Computed values

Formula & Space group & Theory & Result \\
\hline
Sc2ZnIn & P4/mmm, no. 123 & LDA & volume of the unit cell 76.12 Å³; number of formula units Z 1 \\
MgNiPI & Pmm2 & LDA & unit-cell volume 93.83 Å³; number of atoms in the cell 4 \\
Ba3Np2VO9 & Cc, no. 9 & r2SCAN+U & unit cell volume (60 atoms) 925.8 Å³ \\
SrCaTiSnO6 & Pmmm, no. 47 & vdW-DF-C09 & unit cell volume 125.6 Å³; number of atoms in the cell 10; volume per atom 12.56 Å³ \\
mackinawite (FeS) & - & r2SCAN+rVV10 & cell volume V 63.14 Å³; number of formula units Z 2; volume per atom 15.78 Å³ \\
Hg3Pb2Se5 & R3m, no. 160 & SevenNet-0 (machine-learned potential) & unit-cell volume (hexagonal axes) 1027 Å³; number of formula units Z 3; volume per atom 34.23 Å³ \\
YScIn2N4 & P1, no. 1 & PBE & unit-cell volume (Z = 2) 210.1 Å³; volume per atom 13.13 Å³ \\
Sr6Ru2ZnO12 & C2/m, no. 12 & PET-OMat-S (machine-learned potential) & unit cell volume 601.6 Å³; number of formula units Z 2 \\
D019 Ti3Sn & P63/mmc, no. 194 & r2SCAN+SOC & unit-cell volume 142.6 Å³; number of formula units Z 2 \\
α-CdP2 & - & PET-MAD-S 1.6 (machine-learned potential) & unit cell volume 280.5 Å³; number of formula units Z 4 \\
Rb2MgPb4 & Cmc21 & PBE & unit-cell volume 1241 Å³; number of atoms in the cell 28 \\
CsSbS2 & P21/c, no. 14 & vdW-DF2 & cell volume V 587.5 Å³; number of formula units Z 4; volume per atom 36.72 Å³ \\